Calculated properties

ScRh2Cu intermetallic [#123] / PBEsol+SOC / DOS near E_F (about ±0.2 eV): 1.239 states/eV per atom
MgTi2Nb [P4/mmm] / r²SCAN / DOS near E_F (about ±0.2 eV): 1.233 states/eV per atom / average Fermi velocity: 2.663 10⁵ m/s
Rh2AgSn intermetallic [#225] / GGA-PBEsol / DOS near E_F (about ±0.2 eV): 0.407 states/eV per atom / average Fermi velocity: 5.082 10⁵ m/s / Hill-averaged shear modulus G_H: 62.86 GPa / modulus of elasticity (Hill average): 170.0 GPa / elastic stiffness coefficient c11: 234.6 GPa / elastic stiffness coefficient c12: 170.3 GPa
PdPt2Bi2 intermetallic [#166] / TPSS / DOS near E_F (about ±0.2 eV): 0.417 states/eV per atom
molybdenum tantalum nitride MoTaN [#129] / r²SCAN+rVV10+SOC / DOS near E_F (about ±0.2 eV): 0.464 states/eV per atom
OP2Zr2 [#12] / HISS+SOC / DOS near E_F (about ±0.2 eV): 0.054 states/eV per atom
uranium antimonide USb [#225] / GGA-PBEsol / DOS near E_F (about ±0.2 eV): 3.695 states/eV per atom / average Fermi velocity: 0.898 10⁵ m/s / spin polarisation in the vicinity of the Fermi level: 86.15 % / elastic stiffness coefficient c11: 205.8 GPa / elastic stiffness coefficient c12: 16.37 GPa / elastic stiffness coefficient c44: -8.17 GPa
GeSi2Ti2V (010) surface [#65], film thickness 12.8 Å / LDA / DOS near E_F (about ±0.2 eV): 0.667 states/eV per atom
Pd3Au intermetallic [#139], -2.25% isotropic strain within the (100) plane / optB88-vdW / DOS near E_F (about ±0.2 eV): 1.571 states/eV per atom / average Fermi velocity: 2.318 10⁵ m/s / energy relative to the unstrained structure: 5.276 meV per atom / average of the two in-plane principal stresses (tension taken as positive): -2.630 GPa
TiNbMoCu intermetallic [#216] / AM05 / DOS near E_F (about ±0.2 eV): 0.995 states/eV per atom / average Fermi velocity: 3.408 10⁵ m/s
TaZnNi [P63/mmc] / LAK / DOS near E_F (about ±0.2 eV): 0.522 states/eV per atom
Co4PSi3Y2 [#99], ferromagnetic (100) sheets with alternating magnetization / GGA-PBEsol / DOS near E_F (about ±0.2 eV): 0.671 states/eV per atom / maximum local spin moment: 0.000 μ_B / energy difference ΔE relative to the calculation started from ferromagnetic (FM) order: 1.71 meV per Co atom
Mo2Ru3IrCo2 intermetallic [#25], keeping the Ta2Ru3IrCo2 lattice / r²SCAN / DOS near E_F (about ±0.2 eV): 0.763 states/eV per atom
TiAl intermetallic [#8] / LDA / DOS near E_F (about ±0.2 eV): 0.572 states/eV per atom
TaCoIr [P63/mmc] / r²SCAN+rVV10 / DOS near E_F (about ±0.2 eV): 0.670 states/eV per atom
RhNi6Ag intermetallic [#123] / optPBE-vdW / DOS near E_F (about ±0.2 eV): 1.415 states/eV per atom / spin polarisation in the vicinity of the Fermi level: -53.02 % / maximum local spin moment: 0.760 μ_B
CrFeCoGa intermetallic [#216], keeping the CrFeCoSi lattice / GGA-PBEsol (remark: doubtful) / DOS near E_F (about ±0.2 eV): 0.456 states/eV per atom / average Fermi velocity: 1.989 10⁵ m/s / spin polarisation in the vicinity of the Fermi level: 6.63 % / maximum local spin moment: 2.296 μ_B
AuCu4Sn intermetallic [#216] / GGA-PBEsol / DOS near E_F (about ±0.2 eV): 0.356 states/eV per atom
Sn2S2SeTe [P3m1], +1% uniaxial strain along [1-100], other dimensions held / HSE06+D3(BJ) / DOS near E_F (about ±0.2 eV): 0.111 states/eV per atom / energy relative to the unstrained structure: 0.693 meV per atom / uniaxial stress (tension positive): 0.945 GPa
Mg2Rh3In intermetallic [#65], ε_[100] = -2.25%, uniaxial / GGA-PBEsol / DOS near E_F (about ±0.2 eV): 0.409 states/eV per atom / energy relative to the unstrained structure: 4.732 meV per atom / uniaxial stress (tension positive): -4.454 GPa
zirconium ruthenium silicide ZrRuSi2 [#166], keeping the ZrCoSi2 lattice / r²SCAN / DOS near E_F (about ±0.2 eV): 0.421 states/eV per atom / average Fermi velocity: 4.505 10⁵ m/s / unscreened plasma energy averaged over polarisation directions: 4.605 eV / unscreened plasma energy in the basal plane: 5.014 eV / bare c-axis plasma frequency ω_p,c: 3.650 eV / orientation-averaged ρλ product: 13.18 10⁻¹⁶ Ω m²
Ti3RuCN [Imm2] / r²SCAN / DOS near E_F (about ±0.2 eV): 0.670 states/eV per atom / unscreened plasma energy averaged over polarisation directions: 2.860 eV / orientation-averaged ρλ product: 14.03 10⁻¹⁶ Ω m²